Compound & Symmetry & Theory & Result \\
\hline
antiperovskite Cr$_3$GaN & - & GGA-PBEsol & unit-cell volume (5 atoms) 53.80 Å³; volume per atom 10.76 Å³ \\
Al2TiS4 & P3m1 & r2SCAN+rVV10 & cell volume 1416 Å³; number of atoms in the cell 77 \\
MgZn7Se8 & F-43m & r²SCAN & unit cell volume 1482 Å³; number of formula units Z 4; volume per atom 23.16 Å³ \\
LiBSiO4 & I-4 & PET-OMat-S (machine-learned potential) & unit-cell volume 136.2 Å³; number of atoms in the cell 14 \\